DFT results

We ran DFT-HSE06 on CaSbF₅ (P2₁/c, monoclinic) and found that its electronic permittivity is 2.47, its refractive index is 1.57, its birefringence is 0.061, its reflectance below the gap is 0.049 and its electronic polarisability is 7.96 Å³ per formula unit.
We ran PBEsol+U on EuCrTeO6 (P-31c) and found that its electronic permittivity is 4.51, its ionic permittivity is 9.26, its refractive index is 2.12, its birefringence is 0.162, its reflectance below the gap is 0.130 and its electronic polarisability is 14.6 Å³ per formula unit.
When SrGa₂Si₂O₈ feldspar is calculated with DFT-r2SCAN, the electronic permittivity is 2.67, the ionic permittivity is 5.42, the refractive index is 1.63, the birefringence is 0.016, the reflectance below the gap is 0.058 and the electronic polarisability is 15.6 Å³ per formula unit.
When Ca₃SeS₂ (Immm, orthorhombic) is calculated with DFT-HSE06, the electronic permittivity is 4.62, the refractive index is 2.15, the birefringence is 0.002, the reflectance below the gap is 0.133 and the electronic polarisability is 18.9 Å³ per formula unit.
We ran DFT-HSE06 on Rb₂ThSi₃O₉ (P6₃/m, hexagonal) and found that its electronic permittivity is 2.56, its refractive index is 1.60, its birefringence is 0.026, its reflectance below the gap is 0.053 and its electronic polarisability is 20.1 Å³ per formula unit.
When CuMg2V2O8 (P21/c) is calculated with DFT-HSE06, the electronic permittivity is 3.87, the refractive index is 1.97, the birefringence is 0.100, the reflectance below the gap is 0.106 and the electronic polarisability is 16.8 Å³ per formula unit.
When K₂Mg₃Te₄ (C222, orthorhombic) is calculated with DFT-r2SCAN, the electronic permittivity is 4.60.
We ran HSEsol on Ge₁₁Si₃Se₂₀S₈ (P222, orthorhombic) and found that its electronic permittivity is 3.64.
We ran DFT-HSE06 on copper diarsenate (Cu₂As₂O₇) (C2/m, monoclinic) and found that its electronic permittivity is 3.43, its refractive index is 1.85, its birefringence is 0.147, its reflectance below the gap is 0.089 and its electronic polarisability is 14.5 Å³ per formula unit.
When BiSbTe2S (R3m) is calculated with r²SCAN and r²SCAN+rVV10, the electronic permittivity is 20.5, the ionic permittivity is 64.3, the refractive index is 4.53, the birefringence is 1.142, the reflectance below the gap is 0.407 and the electronic polarisability is 32.0 Å³ per formula unit.
When zircon-type holmium(III) arsenate is calculated with DFT-r2SCAN, the electronic permittivity is 3.36, the ionic permittivity is 5.86, the refractive index is 1.83, the birefringence is 0.115, the reflectance below the gap is 0.086 and the electronic polarisability is 8.12 Å³ per formula unit.
When terbium oxide telluride (Tb₂O₂Te) (I4/mmm, tetragonal) is calculated with DFT-r2SCAN, the electronic permittivity is 6.34, the ionic permittivity is 15.4, the refractive index is 2.52, the birefringence is 0.293, the reflectance below the gap is 0.186 and the electronic polarisability is 14.8 Å³ per formula unit.